K2MgTe2 in Ibam was studied in DFT (r2SCAN), where its ε_∞ (r2SCAN) equals 3.92.
Within DFT (r2SCAN), orthorhombic CuAlTeSe in #24 is found to have an ε_∞ (r2SCAN) of 7.85.
Within DFT (r2SCAN), trigonal SrZn2P2 in #164 is found to have an ε_∞ (r2SCAN) of 9.53.
Within DFT (r2SCAN), tetragonal Ag2BeSnS4 in #121 is found to have an ε_∞ (r2SCAN) of 6.65.
CaSiTeO6 in P312 was studied in DFT (r2SCAN), where its ε_∞ (r2SCAN) equals 3.22.
Within DFT (r2SCAN), monoclinic In2Ga4O9 in #12 is found to have an ε_∞ (r2SCAN) of 3.86.
Within DFT (r2SCAN), tetragonal ordered Mg0.5Hg0.25Cd0.25S in #121 is found to have an ε_∞ (r2SCAN) of 5.02.
Within DFT (r2SCAN), MgCd2Se2S in Cmc21 is found to have an ε_∞ (r2SCAN) of 5.25.
Hf2TiO6 in P42/mnm was studied in DFT (r2SCAN), where its ε_∞ (r2SCAN) equals 5.13.
orthorhombic Cs2TlAs3P4 in #36 was studied in DFT (r2SCAN), where its ε_∞ (r2SCAN) equals 6.05.
Within DFT (r2SCAN), Sr5Ta4O15 in P-3m1 is found to have an ε_∞ (r2SCAN) of 4.22.
Within DFT (r2SCAN), rhombohedral MgTiF6 in #148 is found to have an ε_∞ (r2SCAN) of 2.22.
Within DFT (r2SCAN), orthorhombic ordered In0.5Ga0.5F2 in #62 is found to have an ε_∞ (r2SCAN) of 2.80.
Within DFT (r2SCAN), monoclinic ordered Hg0.5Cd0.5O in #12 is found to have an ε_∞ (r2SCAN) of 5.13.
alpha-ZnAl2S4 was studied in DFT (r2SCAN), where its ε_∞ (r2SCAN) equals 5.80.
rhombohedral Y6WO12 in #148 was studied in DFT (r2SCAN), where its ε_∞ (r2SCAN) equals 4.21.
orthorhombic RbBF4 in #62 was studied in DFT (r2SCAN), where its ε_∞ (r2SCAN) equals 1.83.
monticellite (CaMgSiO4) in Pnma was studied in DFT (r2SCAN), where its ε_∞ (r2SCAN) equals 2.75.